DFT results

According to DFT (r2SCAN), RhPdPt2 (R-3m, No. 166) has a net magnetization of 0.57 μB/atom. At the DFT (r2SCAN) level, Sc6Mn3Ni6RuGa2 (C2/m, No. 12) (remark: the magnetic order is undecided) shows a net magnetization of 0.16 μB/atom. At the DFT (PBEsol) level, ordered CuSn0.5Si0.5F6 (P-1, No. 2) (remark: doubtful: two programs disagree under PBEsol) shows a net magnetization of 0.00 μB/atom. At the r2SCAN+U level, Cs2UI2Cl4 (I4/mmm, No. 139) shows a net magnetization of 0.22 μB/atom.